DFT results

ZnCaSrAsP (Cmc2_1, no. 36), mobile holes (h⁺); r2SCAN+SOC (remark: The undoped crystal's own electrons and holes change the coefficient by 10 μV/K or more up to 10¹⁸ per cm³ at 900 K, and the second set's often at heavier doping and lower temperature too. Those values hang on the gap, and on giving electrons and holes the same relaxation time. r2SCAN usually makes a gap too narrow. HSE06 gives these bands a gap of 1.39 eV); S (300 K, doping 1e+18 cm⁻³): 428 uV/K; S (300 K, doping 1e+19 cm⁻³): 243 uV/K; S (300 K, doping 1e+20 cm⁻³): 104 uV/K; S (300 K, doping 1e+21 cm⁻³): 40 uV/K
Ni5Mn (P4/mmm, no. 123); r2SCAN; magnetic polarization J: 0.022 T; spin polarization of the density of states at the Fermi level: 2 %
SnN2S2 (C2/m, no. 12), mobile holes (h⁺); r2SCAN+SOC; S (600 K, doping 1e+18 cm⁻³): 757 uV/K; S (600 K, doping 1e+19 cm⁻³): 559 uV/K; S (600 K, doping 1e+20 cm⁻³): 361 uV/K; S (600 K, doping 1e+21 cm⁻³): 164 uV/K
alpha-titanium tribromide; BEEF-vdW; max. atomic spin moment m_s: 0.914 μB
Zr2Ba5N6 (C2/c, no. 15); r2SCAN; distance between the nearest zirconium and nitrogen atoms: 2.06 Å; distance between the nearest barium and nitrogen atoms: 2.60 Å
LaRbSe2 (R-3m, no. 166); PBEsol; c33: 52.59 GPa; c44: 20.37 GPa; ν_VRH: 0.259; isotropic aggregate V_P: 3.567 km s⁻¹; shear sound speed (polycrystalline): 2.033 km s⁻¹; Debye temperature (elastic): 209.7 K
C26H16O2 (P21/c), at 0.5 GPa; HSE06+D3; calculated minimum direct energy gap: 2.569 eV
KLiNp2Cl8 (P-1); r2SCAN+rVV10 shifted to the HSE06 gap; refractive index n at 36° from [100] (λ = 589 nm): 1.70; refractive index at 589 nm for light polarized at 43° to b: 1.76; refractive index (589 nm, 18° from c): 1.83
Ni2NbTaB2 (Amm2, no. 38); r2SCAN (remark: metallic, and in good metals electrons carry most of the heat); Pugh ratio (K/G): 1.68; speed of sound (longitudinal): 6.76 km s⁻¹; shear wave velocity: 3.89 km s⁻¹; average acoustic velocity: 4.32 km s⁻¹; Debye characteristic temperature: 578 K; minimum lattice thermal conductivity κ_min: 1.6 W/m-K
Ag2P2O7 (C2/m), (001) surface, ending in half a plane of Ag over 2 O; r2SCAN; specific surface energy: 0.54 J/m²
potassium hexafluororhenate(IV) (K2ReF6) (P-3m1, no. 164); r2SCAN and HSE06; frequency of the highest polar LO mode: 602 cm⁻¹
Cd3MgTe4 (P-43m, no. 215), Mg 2p core level, reference: magnesium, in space group 194; r2SCAN; E_B measured from E_VBM: 49.77 eV; core-level ΔE_b: 0.27 eV; initial-state shift: -0.65 eV; final-state contribution to the core-level shift: 0.93 eV
Ag2CuPd (P4/mmm, no. 123); r2SCAN; mean Bader effective charge Q_B of Pd: -0.27 e; mean Bader effective charge Q_B of Cu: 0.20 e; mean Bader effective charge Q_B of Ag: 0.03 e
In2AsP (P4/mmm, no. 123), superlattice period 1 + 1; rSCAN; density of states N(E) averaged over approximately E_F ± 0.4 eV: 0.486 states/eV per atom
SrBi2O4 (C2/m), interstitial O; r2SCAN+rVV10 with HSE06 band edges; (+2/0) CTL above the VBM: 0.81 eV; (+2/0) CTL below the CBM: 2.92 eV; (0/-1) CTL above the VBM: 1.90 eV; (-1/-2) CTL above the VBM: 2.15 eV; (-1/-2) CTL below the CBM: 1.58 eV
La4Bi2O (I4/mmm); r2SCAN+rVV10; interband ε_2 at 0.5 eV: 44; interband ε_2 at 0.75 eV: 36; interband ε_2 at 1 eV: 13; interband ε_2 at 1.25 eV: 14; interband ε_2 at 1.5 eV: 9.3; interband ε_2 at 2 eV: 9.6
PbCl2-type barium iodide; r2SCAN0; calculated smallest direct band-gap energy E_g,dir: 5.28 eV
V4Mg2O9 (C2/c, no. 15); r2SCAN+U; mean Bader effective charge Q_B of Mg: 1.76 e; mean Bader effective charge Q_B of V: 2.08 e; mean Bader effective charge Q_B of O: -1.31 e
AuPd2Mg (P4/mmm, no. 123); r2SCAN; density of states at the Fermi energy: 0.43 per eV per atom
CuMg4O5 (C2/m); r2SCAN; Cu a-axis RMS displacement at 298 K: 0.062 Å; r.m.s. amplitude of vibration of copper parallel to the b axis at 298 K: 0.062 Å; rms displacement of Cu along c at 298 K: 0.072 Å; Mg a-axis RMS displacement at 298 K: 0.066 Å; r.m.s. amplitude of vibration of magnesium parallel to the b axis at 298 K: 0.063 Å; rms displacement of Mg along c at 298 K: 0.068 Å
YOF (Pnma); r2SCAN; Y phonon band center: 191 cm⁻¹; O phonon band center: 418 cm⁻¹; F phonon band center: 298 cm⁻¹
Sc5Sb3 (P63/mcm), (10-10) surface; r2SCAN+rVV10; WF: 4.11 eV
tricopper silicide (Cu3Si) (Pmmn, no. 59), (101) face; r2SCAN; WF: 4.56 eV
Nb4PbSr23O32 (Cm, no. 8); r2SCAN; mass density: 4.94 g/cm3; formation energy with respect to competing phases: 96 meV atom⁻¹; cohesive energy E_c: 5.59 eV/atom
Mo2Zn3O9 (P2_1/m, no. 11); r2SCAN+SOC; energy separation of the spin-split valence bands: 0.00 meV; linear spin-splitting coefficient for holes: 0.00 eV Å; conduction-band spin splitting: 0.00 meV; CB spin-splitting coefficient α: 0.00 eV Å
Ga4Ru4Sc (I4/mmm, no. 139); r2SCAN; E_f: -0.28 eV/atom
Sr2Al3Sn (R-3m); r2SCAN; interband ε_2 at 3 eV: 13; interband ε_2 at 5 eV: 5.5
zinc-blende aluminum arsenide (F-43m, no. 216); HSE06; calculated E_gap: 2.10 eV; vs lab value: band gap 2.15 eV (zincblende, 298 K)
RbYTe2 (P63/mmc), at 600 K; r2SCAN+rVV10; median phonon MFP for thermal transport: 7.3 nm; thermal-conductivity-weighted median phonon group velocity: 1.6 km s⁻¹; median relaxation time of heat-carrying phonons: 5.2 ps
C15 Ni2Sc, (100) face, outermost layer Sc, subsurface 2 Ni and, on the other side, outermost layer 2 Ni, subsurface Sc; r2SCAN; average surface formation energy: 2.15 J/m²; mean direction-averaged surface stress (tensile positive): 2.0 N/m
WScN3 (P2_1/m, no. 11); r2SCAN; largest phonon frequency in the Brillouin zone: 998 cm⁻¹; highest LO phonon frequency at Γ: 977 cm⁻¹; ⟨ω_ph⟩: 417 cm⁻¹; Θ_D from the first moment of the phonon DOS: 801 K; width of the largest phonon bandgap: 0 cm⁻¹; vibrational energy at 0 K: 77.6 meV atom⁻¹
Ca2TiTaN4 (P2/m); r2SCAN (remark: metallic, and in good metals electrons carry most of the heat); Pugh ratio (K/G): 1.32; speed of sound (longitudinal): 7.94 km s⁻¹; shear wave velocity: 4.87 km s⁻¹; average acoustic velocity: 5.38 km s⁻¹; Debye characteristic temperature: 703 K; minimum lattice thermal conductivity κ_min: 1.9 W/m-K